First-principles data

DFT-PBEsol run on Sc-V compound ScV₂ in P6/mmm finished: average DOS within approximately ±0.2 eV of the Fermi level = 1.055 states/eV per atom, mean carrier speed at the Fermi energy = 2.643 10⁵ m/s
DFT-PBEsol run on Ta2MoPd in Fm-3m finished: average DOS within approximately ±0.2 eV of the Fermi level = 1.038 states/eV per atom, mean carrier speed at the Fermi energy = 3.668 10⁵ m/s, shear modulus (VRH average) = 67.25 GPa, isotropic Young's modulus in the Voigt–Reuss–Hill (VRH) scheme = 184.2 GPa, elastic stiffness c11 = 284.9 GPa, elastic stiffness c12 = 209.9 GPa
vdW-DF-cx run on Ta₂Mo₃C₂N₃ in P-6m2 finished: average DOS within approximately ±0.2 eV of the Fermi level = 0.289 states/eV per atom
DFT (LDA) run on FeGe₃Se₂Te₂ in Cm (remark: not the ground state) finished: average DOS within approximately ±0.2 eV of the Fermi level = 0.883 states/eV per atom, spin polarization near the Fermi level = -66.50 %, largest on-site spin moment = 2.775 μ_B